DFT results

With r2SCAN+rVV10, we obtain for monoclinic La1 O12 Sc4 Y3 in Pm a unit cell volume (Z = 1) of 248.6 Å³.

Calculations on triclinic La4 Lu1 O12 Sc3 in P-1 with PBEsol yield a unit cell volume (20 atoms) of 268.8 Å³.

With r2SCAN+U+rVV10, we obtain for orthorhombic K1 Mo1 O7 Re1 in Cmc2_1 a unit cell volume of 586.4 Å³ and a number of atoms in the cell of 40.

Calculations on hexagonal Nb1 S4 Sc1 in P-6m2 with PBE+D3(BJ) yield a unit cell volume of 115.6 Å³, a number of atoms in the cell of 6 and a volume per atom of 19.26 Å³.